Calculated properties

DFT (PBEsol) predicts that the hafnium zirconium titanium oxide HfZrTi2O8 (P422, #89) has a cell volume of 124.2 Å³, a number of formula units Z of 1 and a volume per atom of 10.35 Å³.
DFT (r2SCAN) gives Ni2CdIn8 (Cmmm) a cell volume (22 atoms) of 549.3 Å³.
WC gives Mg2Y2LuIn intermetallic (P-3m1, #164) a cell volume of 152.6 Å³ and a number of formula units Z of 1.
DFT (PBE) predicts that the hafnium tantalum nitride HfTaN2 (P-6, #174) has a cell volume of 144.9 Å³, a number of atoms in the cell of 12 and a volume per atom of 12.08 Å³.